DFT results

formula	symmetry	method	C_V,m at 50 K [J/(mol K)]	C_V,m at 100 K [J/(mol K)]	C_V,m at 200 K [J/(mol K)]	C_V,m at 298 K [J/(mol K)]	C_V,m at 600 K [J/(mol K)]	C_V,m at 1000 K [J/(mol K)]
In2PbS4	Pnma	r2SCAN	58.8	110.6	151.9	163.8	171.5	173.6
DyBi2O4Cl	P4/mmm	r2SCAN	48.0	93.6	145.6	169.6	191.2	196.0
ThPo2Br2	C2/m	r²SCAN+rVV10	75.5	107.0	119.5	122.5	124.0	124.5
Cd8Te7Se	F-43m	r²SCAN+rVV10	208	323	378	389	397	398
Mg2HgCdSe4	I-42m	r²SCAN+rVV10	77.6	133.6	176.0	188.0	196.8	198.4
V5Ge3B	P63/mcm	r2SCAN	22.5	90.0	164.7	192.6	215.1	221.4
SnBi12O20	I23	r2SCAN	221	399	601	696	785	808
PtFeSr4O8	Cmmm	r²SCAN+U	60	154	253	295	333	343